Calculated properties

Formula  Symmetry  System  Theory  Calculated minimum direct energy gap [eV]
CdZnS₂  I4̄2d  on the lattice of MgZnS2  HSE06  2.818
MgZn₂Se₃  P6₃mc  -  ωB97X  7.057
GaAl₃N₂P₂  P3m1  +1.5% biaxial strain in the (0001) plane  mBJ  0.277
C4H6N2Te2Ge  Pmmn  at 1 GPa  CAM-B3LYP+SOC  5.917
Sr₄PbTe₅  I4/mmm  -  GW (G0W0 from HSE06)  2.131
Pb₆SiO₈  F4̄3m  -  WC  2.413
Cd5PbS3Se3  P3m1  -  r2SCAN+D3(BJ)  1.373
TiPt₂S₅Se  P3m1  -  r2SCAN+D3(BJ)  0.416